Computed values

| crystal | space group | system | method | remark | result |
|---|---|---|---|---|---|
| Pd5Ge2 | C2/c | - | DFT (r2SCAN) | - | G-modulus 24 GPa; Young's modulus 69 GPa |
| GaSb(100) surface | I$\bar{4}$m2, No. 119 | 13.6 Å slab | hybrid DFT (HSE06) | doubtful: it includes the strain energy of another functional's geometry | surface energy σ 0.41 J/m^2 |
| CuGaGeSiAs$_{4}$ | I$\bar{4}$, No. 82 | - | hybrid DFT (HSE06) | - | ΔH$_{f}$ -0.19 eV/atom |
| Ca2Pd4GaSi3 | P-4m2 | - | DFT (r2SCAN) | - | number of electrons in occupied 3p states per Si atom 3.0; barycentre of the filled part of the Si 3p band referenced to the Fermi energy -3.31 eV |
| SrAuP(11$\bar{2}$0) surface | P6$_{3}$/mmc, No. 194 | 4.3 Å slab | LAK | - | calculated bandgap 0.93 eV |
| CsFeBP$_{3}$O$_{11}$ | Pnma, No. 62 | - | r2SCAN+U | - | average electron effective mass 26.00 m_0 |
| film of cubic MgS(100) on trigonal Ag$_{2}$BaS$_{2}$(0001) | - | - | r2SCAN+rVV10 | - | work of separation 0.729 J/m^2; shortest interatomic distance across the interface 2.60 Å; dipole potential step across the interface -0.313 eV |
| SrLaInS4 | Pmc21 | - | hybrid DFT (HSE06) | - | calculated bandgap 2.63 eV |
| triclinic NbS$_{3}$ | - | - | r2SCAN+rVV10 | - | cell volume per atom 19.2 A^3/atom |
| BaCaPdZn | R3m, No. 160 | - | r2SCAN+rVV10 | - | number of electrons in occupied 5p states per Ba atom 6.0; barycentre of the filled part of the Ba 5p band referenced to the Fermi energy -14.39 eV; number of electrons in occupied 4d states per Pd atom 9.7; barycentre of the filled part of the Pd 4d band referenced to the Fermi energy -3.17 eV; number of electrons in occupied 3d states per Zn atom 10; barycentre of the filled part of the Zn 3d band referenced to the Fermi energy -7.51 eV |
| SrY$_{2}$IrO$_{6}$ | P2$_{1}$/c, No. 14 | - | DFT (r2SCAN) | - | mean Ir spin magnetic moment including the spin polarization it induces 1 μ_B |
| KAgF5 | C2/m | - | DFT (r2SCAN) | - | bulk elastic modulus 28 GPa |